Computed values

When low-cristobalite aluminium phosphate is calculated with PBEsol, the wavenumber of the lowest-lying optical phonon at the Brillouin zone centre (negative if imaginary) is 40.85 cm⁻¹. We ran r²SCAN+rVV10 on K<sub>3</sub>SnCl<sub>6</sub> (space group #148) and found that its normalized first moment of the occupied Cl 3p projected density of states about the VBM is -2.59 eV. When ordered MgS<sub>0.2</sub>Se<sub>0.8</sub> (space group #139) is calculated with r2SCAN, the computed E<sub>g</sub> is 2.61 eV. When YInO<sub>3</sub> (yttrium indium oxide) (space group #8) is calculated with WC, the CBM effective mass is 0.32 m_e. We ran optB88-vdW on InAl3N4 (space group Pm) (+3% biaxial strain in the (001) plane) and found that its computed E<sub>g</sub> (direct) is 2.100 eV. When YAgSn<sub>2</sub>Se<sub>4</sub> (space group #10) is calculated with r²SCAN + spin-orbit coupling (remark: The undoped crystal's own electrons and holes change the coefficient by 10 μV/K or more up to 10¹⁸ per cm³ at 600 K and up to 10¹⁹ at 900 K, and the second set's often at heavier doping and lower temperature too. Those values hang on the gap, and on giving electrons and holes the same relaxation time. r2SCAN usually makes a gap too narrow. HSE06 gives these bands a gap of 0.90 eV), the intrinsic thermopower at 300 K with a scattering rate proportional to the density of states is -371 uV/K and the intrinsic thermopower at 900 K with a scattering rate proportional to the density of states is 82 uV/K. We ran r2SCAN on Ce<sub>6</sub>B<sub>2</sub>C<sub>3</sub>Br<sub>3</sub> (space group #10) and found that its density ρ is 6.14 g cm⁻³. We ran r2SCAN on CaMgFe<sub>4</sub> (space group #216) and found that its density ρ is 4.99 g cm⁻³, its formation energy with respect to competing phases is 287 meV/atom, its cohesive energy per atom is 3.49 eV atom⁻¹ and its density of states at the Fermi level is 0.78 per eV per atom.